Computed values

According to r2SCAN meta-GGA, Sc7Pt3 (space group P63mc) has a magnetisation of 0.15 T and a spin polarisation at Fermi level of 32 %.
At the r2SCAN meta-GGA level, Al5 Mn4 Ni1 (space group P4/mmm, #123) shows a nearest neighbours (Ni–Al) of 2.48 Å and a nearest neighbours (Mn–Al) of 2.65 Å.
At the r2SCAN meta-GGA level, Ag6 Ge2 Sr1 (space group P4/mmm, #123) shows a quadrupole coupling size (Ge) of 34.3 MHz and a highest NQR line (Ge) of 5.72 MHz.
At the r2SCAN meta-GGA level, SrCoAl2 (space group Cmcm) shows an interband ε2 (0.5 eV) of 86, an interband ε2 (0.75 eV) of 40, an interband ε2 (1 eV) of 27, an interband ε2 (1.25 eV) of 22, an interband ε2 (1.5 eV) of 15 and an interband ε2 (2 eV) of 10.